InSm3S6 [Pnnm, No. 58] by r2SCAN shifted to the HSE06 gap => index of refraction along a at a wavelength of 589 nm 2.85, refractive index along the b axis at 589 nm 2.99, refractive index nc at 589 nm 2.90
Rh2BaSiAs [Cmcm, No. 63] by r2SCAN meta-GGA => B0 79 GPa
VCr3MgS8 [R3m, No. 160] by r2SCAN meta-GGA => B0 66 GPa
YCu6Si2 [P4/mmm] by r2SCAN meta-GGA (remark: metallic, and in good metals electrons carry most of the heat) => ratio of bulk modulus to shear modulus 2.22, longitudinal wave velocity 5.56 km/s, speed of sound (transverse waves) 2.95 km/s, mean sound speed 3.30 km/s, Debye temperature (ΘD) 410 K, minimum phonon thermal conductivity 1.1 W m⁻¹ K⁻¹